First-principles data

strontium monoxide (space group No. 194)
functional: optB86b-vdW
density ρ: 5.11 g/cc
observed: SrO (rock-salt, Fm-3m): density 5.1 g/cm³

Ta2VO6 (space group P42/mnm)
functional: r2SCAN+U
density ρ: 8.09 g/cc
energy relative to competing phases: -60 meV per atom